First-principles data

A film, in (001) orientation, of IrRh<sub>2</sub> (about 11 Å thick, with Cu for the outermost Ir) was studied in DFT (LDA), where its work function equals 4.99 eV. A (100) slab of Y<sub>5</sub>Rh<sub>4</sub>Ir in P4/mmm, no. 123 (top layer 5 Y, then Rh<sub>4</sub>Ir) was studied in DFT-r2SCAN, where its work function equals 3.53 eV. A (103) slab of Ba<sub>2</sub>Mn<sub>3</sub>Sb<sub>2</sub>O<sub>2</sub> in I4/mmm, no. 139 (top layer a half-occupied layer of MnO, then BaMn) was studied in DFT-r2SCAN, where its work function equals 2.40 eV. A (11-20) slab of TaNbCN in P3m1, no. 156 (4.5 Å film) was studied in rev-vdW-DF2, where its work function equals 4.38 eV. The (130) surface of Pt2MnSi in Cmcm was studied in DFT-r2SCAN, where its work function equals 4.81 eV. A (001) slab of Fe<sub>3</sub>Ga<sub>4</sub> in C2/m, no. 12 was studied in DFT-r2SCAN, where its work function equals 4.53 eV. Within DFT-r2SCAN, a (104) slab of V<sub>4</sub>MnFe<sub>3</sub> in P4/mmm, no. 123 is found to have a work function of 4.62 eV. A (201) slab of Hf<sub>5</sub>TiN<sub>5</sub> in C2/m, no. 12 was studied in DFT-r2SCAN, where its work function equals 2.74 eV. A (100) slab of MnGa<sub>4</sub> in Im-3m, no. 229 (top layer Mn, then 4 Ga) was studied in DFT-r2SCAN, where its work function equals 3.63 eV. The (210) surface of Rh2ZrSi in Pnma was studied in DFT-r2SCAN, where its work function equals 4.03 eV. Within r2SCAN+rVV10, a (11-1) slab of Cu<sub>2</sub>SiTe<sub>3</sub> in Cc, no. 9 (top layer 2 Cu, then Te) is found to have a work function of 4.75 eV. Within DFT-r2SCAN, a (10-12) slab of MnIr<sub>3</sub> in P6<sub>3</sub>/mmc, no. 194 is found to have a work function of 4.90 eV. Within DFT-r2SCAN, the (150) surface of Sr2MnCu2N in Cmmm is found to have a work function of 2.83 eV. Within DFT-r2SCAN, the (010) surface of La2AgSi2 in C2/m (4.4 Å film) is found to have a work function of 2.56 eV. Within DFT-PBEsol, the (110) surface of Ta5Mo3 in P4/mmm (11.4 Å film) is found to have a work function of 4.72 eV. Within DFT-HSE06, a (001) slab of Mg<sub>4</sub>YPt<sub>2</sub> in P4<sub>2</sub>/mnm, no. 136 (4.4 Å film) is found to have a work function of 3.56 eV. Within DFT-r2SCAN, a (211) slab of filled skutterudite NdOs<sub>4</sub>P<sub>12</sub> (top layer P, then P, P and Os<sub>2</sub>P<sub>2</sub>) is found to have a work function of 4.77 eV. A film, in (110) orientation, of BaCd (about 9 Å thick, with Ca for the outermost Ba) was studied in DFT (LDA), where its work function equals 3.28 eV. A (111) slab of B2 CoGa in Pm-3m, no. 221 (top layer Ga, then Co) was studied in DFT-r2SCAN, where its work function equals 4.94 eV. A (001) slab of EuPdGa<sub>3</sub> in Cmcm, no. 63 (top layer a half-occupied layer of Ga, then EuPdGa) was studied in DFT-r2SCAN, where its work function equals 3.87 eV. Within DFT-r2SCAN, a (101) slab of BaNiSn<sub>3</sub> in I4mm, no. 107 (top layer a half-occupied layer of Ba, then Sn and Sn) is found to have a work function of 2.67 eV. A (001) slab of Y<sub>2</sub>ScMgO in P4/mmm, no. 123 (top layer Y<sub>2</sub>O, then ScMg) was studied in DFT-r2SCAN, where its work function equals 3.00 eV. Within DFT-r2SCAN, a (110) slab of MnSnSb<sub>2</sub>O<sub>8</sub> in Cmmm, no. 65 (top layer 2 O, then 2 Sb) is found to have a work function of 5.67 eV. The (010) surface of HfSb in Cmcm was studied in r2SCAN+rVV10, where its work function equals 4.58 eV.